DFT results

Ca5NbN5 (space group Cm) by r2SCAN meta-GGA => unit cell volume 717.6 Å³, number of atoms in the cell 44
MgAlGaO4 (space group Cmc21) by MACE-MPA-0+D3(BJ) (machine-learned potential) => unit-cell volume 253.3 Å³, number of atoms in the cell 28
TiSiO4 (space group P2) by rigid-ion Morse (force field) => conventional cell volume (Z = 3) 279.8 Å³
MnNi2SnN (space group P4/mmm) by r2SCAN meta-GGA => unit cell volume (5 atoms) 60.17 Å³, volume per atom 12.03 Å³
YNi12B6 (space group R-3m) by r2SCAN meta-GGA => volume of the unit cell (hexagonal axes) 562.0 Å³, number of formula units Z 3
PdPtNi2 (space group Cmmm) by DFT (PBEsol) => unit-cell volume 101.6 Å³, number of atoms in the cell 8
Na2Ti2Sb2O (space group I4/mmm) by rVV10 => cell volume V (Z = 2) 290.6 Å³
ZrV4W (space group F-43m) by SevenNet-l3i5 (machine-learned potential) => unit-cell volume 371.3 Å³, number of formula units Z 4, volume per atom 15.47 Å³
SrTiF6 (space group R-3) by PBE0 => volume of the unit cell (hexagonal axes, Z = 3) 316.6 Å³, volume per atom 13.19 Å³
Mn3FePb2F12 (space group C2) by HSE06 hybrid DFT => volume of the conventional unit cell (Z = 2) 562.4 Å³
β-Ga2O3 by DFT (PBE) => cell volume V (Z = 4) 220.1 Å³, volume per atom 11.00 Å³
ZrRuNiIn (space group F-43m) by r2SCAN meta-GGA => conventional cell volume 259.9 Å³, number of atoms in the cell 16
Y2AsO2 (space group I4/mmm) by DFT-LDA => cell volume (10 atoms) 172.0 Å³
Na3InCl6 (space group R-3) by PET-OMAD-S (machine-learned potential) => unit-cell volume (hexagonal axes) 758.3 Å³, number of atoms in the cell 30, volume per atom 25.28 Å³
NbSeTe (space group P1) by rev-vdW-DF2 => cell volume V (12 atoms) 288.9 Å³, volume per atom 24.08 Å³
ScInB2O6 (space group R-3) by DFT (PBEsol) => conventional cell volume (hexagonal axes) 307.1 Å³, number of formula units Z 3, volume per atom 10.24 Å³
YZrMo4 (space group F-43m) by r2SCAN meta-GGA => conventional cell volume 454.8 Å³, number of atoms in the cell 24
antifluorite Sr2Si by r2SCAN meta-GGA => unit cell volume (12 atoms) 444.0 Å³
Ti3CoAl3Si2 (space group P-62m) by r2SCAN meta-GGA => conventional cell volume (9 atoms) 131.0 Å³, volume per atom 14.55 Å³
SnPbS2 (space group P-3m1) by r2SCAN+rVV10 => cell volume 102.2 Å³, number of formula units Z 1, volume per atom 25.55 Å³
Ba9TeSe2 (space group C2/m) by r2SCAN meta-GGA => unit-cell volume 1338 Å³, number of atoms in the cell 24
Ba3N (space group P6322) by r2SCAN meta-GGA => cell volume 303.2 Å³, number of atoms in the cell 8
zero-dimensional perovskite Cs4PbBr6 (space group R-3c) by r2SCAN+D4 => unit cell volume (hexagonal axes, Z = 6) 2839 Å³, volume per atom 43.01 Å³
MnPdO4 (space group P21212) by r2SCAN+U => unit cell volume (Z = 2) 117.5 Å³
Ti4CN3 (space group Cmmm) by GFN1-xTB (tight binding) => conventional cell volume (16 atoms) 149.8 Å³, volume per atom 9.362 Å³
NbWS4 (space group Cm) by PBE+D3(BJ) => unit-cell volume 213.2 Å³, number of formula units Z 2
ZrGe (space group F-43m) by DFT (PBEsol) => unit cell volume (Z = 4) 222.1 Å³
Ti2V3P5 (space group P-6m2) by r2SCAN+rVV10 => cell volume 1172 Å³, number of formula units Z 8, volume per atom 14.65 Å³
Pd3ZnO6 (space group Cmmm) by DFT (PBEsol) => volume of the conventional unit cell 217.1 Å³, number of atoms in the cell 20
MoB (space group I41/amd) by MACE-MPA-0 (machine-learned potential) => cell volume V (16 atoms) 166.4 Å³, volume per atom 10.40 Å³
SrAu3Al2 (space group P6/mmm) by SevenNet-0 (machine-learned potential) => unit cell volume (6 atoms) 127.5 Å³
CaTiF6 (space group R-3) by r2SCAN meta-GGA => cell volume V (hexagonal axes, Z = 3) 389.8 Å³, volume per atom 16.24 Å³